{"compound": "B1 sodium iodide", "method": "RPBE", "unit cell volume [Å³]": 299.6, "number of atoms in the cell": 8, "volume per atom [Å³]": 37.45}
{"compound": "CeTi2O5", "space_group": "Pmmn", "method": "DFT-HSE06", "unit cell volume (Z = 2) [Å³]": 217.3}
{"compound": "TaMoCN", "space_group": "Imm2, orthorhombic", "method": "DFT-r2SCAN", "unit cell volume (8 atoms) [Å³]": 84.72}
{"compound": "normal spinel magnesium indium sulfide", "method": "WC", "cell volume (56 atoms) [Å³]": 1273, "volume per atom [Å³]": 22.73}
{"compound": "Nb2PtS4Se2", "space_group": "P3m1", "method": "r²SCAN+rVV10", "conventional cell volume (Z = 1) [Å³]": 183.9, "volume per atom [Å³]": 20.44}
{"compound": "chlorosilane", "space_group": "Pmn21, orthorhombic", "method": "rVV10", "unit cell volume [Å³]": 151.7, "number of atoms in the cell": 10}
{"compound": "chromium disilicide", "space_group": "I4/mmm, tetragonal", "method": "DFT-PBEsol", "unit cell volume [Å³]": 69.78, "number of formula units Z": 2}
{"compound": "FeSe", "space_group": "P63/mmc", "method": "DFT-r2SCAN", "remark": "not the ground state; doubtful: it relaxed to a cell whose proportions differ from the given one's by over 8%", "volume of the unit cell [Å³]": 72.40, "number of formula units Z": 2, "volume per atom [Å³]": 18.10}